Simulation summary

LaGeBO$_5$ (No. 144), neutral point defect $\mathrm{V_{Ge}}$ by r2SCAN -> change in net spin moment caused by a single vacancy 2 Bohr magnetons
double perovskite Sr$_2$AlNbO$_6$, neutral point defect $\mathrm{V_{O}}$ by r2SCAN -> change in net spin moment caused by a single vacancy 0.00 Bohr magnetons